{"compound": "In3GaO6", "space_group": "R-3", "system": "Ce on In's site, in the growth that favours it most", "method": "r2SCAN with HSE06 band edges", "remark": "further charges may be stable", "formation energy (EF = Eg/2) [eV]": -0.60}
{"compound": "BaInGaF6", "space_group": "P3m1", "system": "O on F's site, site 3d at 0.83 0.17 0.47, in the growth that favours it most", "method": "r2SCAN with HSE06 band edges", "formation energy (EF = Eg/2) [eV]": 0.61}
{"compound": "MgSe8Zn7", "space_group": "F-43m", "system": "Zn_{Se}, site 16e at 0.63 0.63 0.63, in the growth that favours it most", "method": "r2SCAN with HSE06 band edges", "formation energy (EF = Eg/2) [eV]": 2.42}
{"compound": "Sc2SeS2", "space_group": "Immm", "system": "Zr on Sc's site, in the growth that favours it most", "method": "r2SCAN with HSE06 band edges", "formation energy (EF = Eg/2) [eV]": -0.37}